Simulation summary

crystal & space group & method & formation enthalpy [eV/atom] \\
\hline
LaRhGa5 & P4/mmm & r²SCAN & -0.59 \\
HfSn2O6 & Cm & PBEsol & -2.26 \\
W$_4$ZrY$_7$N$_{16}$ & P-1 & r²SCAN & -1.47 \\
KSrPuBr6 & P-31c & r2SCAN+U & -2.13 \\
K2TlGaO4 & I-4 & r²SCAN & -1.56 \\
NiAs-type vanadium monotelluride & - & r²SCAN & -0.64 \\
In$_4$Ag$_3$ & R-3m & PBEsol & 0.03 \\
Cd$_2$MgSe$_2$S & Cmc2$_1$ & r²SCAN & -1.03 \\
AlSc$_2$CSn & P4/mmm & r²SCAN & -0.64 \\
In2AlNAs2 & I-4m2 & PET-OMat-S (machine-learned potential) & -0.11 \\
Ta3Cr2Mn & Cmmm & RPA@r2SCAN & -0.10 \\
AlCuYP & P4/nmm & r2SCAN+rVV10 & -1.00 \\